Within DFT-r2SCAN, monoclinic BiScGeO5 [C2/c] is found to have an E_form of -2.3 eV per atom. orthorhombic Mg5TiIr6 [Immm] was studied in DFT-r2SCAN, where its E_form equals -0.5 eV per atom. Within SCAN, rhombohedral Mg2AsH [R-3m] is found to have an E_form of -0.5 eV per atom. orthorhombic ordered Ba0.5Ca0.5TiO3 [Amm2] was studied in SevenNet-l3i5 (machine-learned potential), where its E_form equals -3.1 eV per atom. rhombohedral Cs2KNp3S8 [R3m] was studied in r2SCAN+rVV10, where its E_form equals -1.6 eV per atom. Within AM05, tetragonal Mg5RhZn [P4/mmm] is found to have an E_form of -0.1 eV per atom. hexagonal ordered Sr0.5Ca0.5Pt3In2 [P6/mmm] was studied in DFT-HSE06, where its E_form equals -0.8 eV per atom. orthorhombic LaAsSe [Pnma] was studied in r2SCAN+rVV10, where its E_form equals -1.8 eV per atom.